{"formula": "monoclinic Ba3Si2Te2", "sg": "P2/c, #13", "xc": "r2SCANh", "total magnetic moment per formula unit [μB]": 0.00}
{"formula": "C15 V2Zr", "xc": "vdW-DF3-opt2", "total magnetic moment [μB per formula unit]": 0.00}
{"formula": "cubic V2TiO4", "sg": "Fd-3m, #227", "xc": "HSE06", "total magnetic moment per formula unit [μB]": 0.00}
{"formula": "rhombohedral Mo2Nb3NaO14", "sg": "R32, #155", "xc": "HSE06", "net magnetic moment [μB per formula unit]": 0.00}
{"formula": "cubic CoMo3", "sg": "Pm-3n, #223", "xc": "PBEsol", "remark": "doubtful", "total magnetic moment [μB per formula unit]": 1.32}
{"formula": "C15 Co2Ta", "sg": "Fd-3m, #227", "xc": "HLE17", "total magnetic moment per formula unit [μB]": 3.38}
{"formula": "trigonal Pb2AlDyMg", "sg": "P3m1, #156", "xc": "LDA (VWN)", "remark": "another spin order may be lower", "total magnetic moment [μB per formula unit]": 4.67}
{"formula": "tetragonal AlNi5Co", "sg": "I4mm, #107", "xc": "OFR2", "remark": "another spin order may be lower", "magnetic moment per formula unit [μB]": 4.00}
{"formula": "Sc6S5", "sg": "C2/m", "xc": "r2SCAN+rVV10", "total spin moment per formula unit [μB]": 0.00}
{"formula": "MnSn2", "sg": "I4/mcm", "xc": "revPBE", "remark": "in its own antiferromagnetic order", "total magnetic moment [μB per formula unit]": 0.00}
{"formula": "trigonal Cr4MoC4N", "sg": "P321, #150", "xc": "r²SCAN", "magnetic moment [μB/formula unit]": 0.00}
{"formula": "orthorhombic Nb2N3", "sg": "Pnma, #62", "xc": "r²SCAN", "total magnetic moment per formula unit [μB]": 0.00}